DFT results

* hexagonal Zr2Be2I (P6_3/mmc, no. 194): r²SCAN conventional cell volume 180.7 Å³, number of atoms in the cell 10
* trigonal Co2InGe2 (P-3m1, no. 164): r²SCAN conventional cell volume 75.29 Å³, number of atoms in the cell 5
* TiTaAl2 (Cmmm): LDA conventional cell volume (Z = 2) 124.8 Å³
* KYIn2I6 (R3): GGA-PBEsol conventional cell volume (hexagonal axes) 1326 Å³, number of formula units Z 3
* P-phase NaNbO3 (Pbcm, no. 57): optB88-vdW conventional cell volume 479.6 Å³, number of atoms in the cell 40, volume per atom 11.99 Å³
* scheelite-type YAsO4 (I4_1/a, no. 88): r²SCAN conventional cell volume (Z = 4) 280.8 Å³
* monoclinic Rb3YTh2Te6 (C2/m, no. 12): r²SCAN+rVV10 conventional cell volume 895.4 Å³, number of formula units Z 2
* rhombohedral SnP2O7 (R-3, no. 148): r²SCAN+rVV10 conventional cell volume (hexagonal axes, Z = 3) 407.1 Å³
* half-Heusler LiZnAs (F-43m, no. 216): r²SCAN+D3(BJ) conventional cell volume 200.9 Å³, number of formula units Z 4
* trigonal Zn6Bi3BrCl2 (P31m, no. 157): PBE+D3(BJ) conventional cell volume (12 atoms) 350.2 Å³
* orthorhombic Al3Ga2PAs4 (Imm2, no. 44): GGA-PBEsol conventional cell volume 445.1 Å³, number of formula units Z 2, volume per atom 22.25 Å³
* triclinic PbHfSe3 (P-1, no. 2): r²SCAN50 conventional cell volume (10 atoms) 289.6 Å³
* Ca3Sb2Br6 (R-3m): vdW-DF3-opt2 conventional cell volume (hexagonal axes, Z = 3) 1075 Å³
* orthorhombic SrGaSi (Pmmm, no. 47): r²SCAN conventional cell volume 143.3 Å³, number of atoms in the cell 6
* tetragonal EuAl2GaSi (I4mm, no. 107): HSE conventional cell volume 199.4 Å³, number of atoms in the cell 10, volume per atom 19.94 Å³
* orthorhombic Cu2SiS3 (Cmc2_1, no. 36): r²SCAN conventional cell volume (Z = 4) 418.7 Å³, volume per atom 17.45 Å³
* rhombohedral CdPTe3 (R-3, no. 148): rev-vdW-DF2 conventional cell volume (hexagonal axes) 902.1 Å³, number of atoms in the cell 30
* rhombohedral CuNbO3 (R-3, no. 148): GGA-PBEsol conventional cell volume (hexagonal axes, Z = 6) 333.7 Å³, volume per atom 11.12 Å³
* tetragonal Ba7Mn16P16 (P4/mmm, no. 123): r²SCAN conventional cell volume 842.8 Å³, number of atoms in the cell 39, volume per atom 21.61 Å³
* CdSnS2 (P-6m2): rev-vdW-DF2 conventional cell volume (Z = 2) 243.6 Å³
* monoclinic RbKIn2Cl4 (P2/m, no. 10): r²SCAN+rVV10 conventional cell volume 258.6 Å³, number of formula units Z 1, volume per atom 32.33 Å³
* tetragonal Pb4MgSe5 (I4/m, no. 87): r²SCAN+rVV10 conventional cell volume (Z = 2) 548.8 Å³
* triclinic TiZnAl17As19 (P1, no. 1): r²SCAN+rVV10 conventional cell volume 865.6 Å³, number of formula units Z 1
* orthorhombic TiHf2Si6 (C222, no. 21): PW91 conventional cell volume (Z = 2) 283.0 Å³, volume per atom 15.72 Å³